First-principles data

CaAgBi in P63mc by r2SCAN meta-GGA -> net spin moment 0.0 μ_B/atom
Mn2SbTe in P-6m2 by r2SCAN meta-GGA (remark: the magnetic order is undecided) -> net spin moment 0.0 μ_B/atom